First-principles data

According to r2SCAN meta-GGA, tetragonal intermetallic Ti4CuPt3Al8 in I4/mmm, tetragonal has a volume of the unit cell of 481.8 Å³ and a number of atoms in the cell of 32.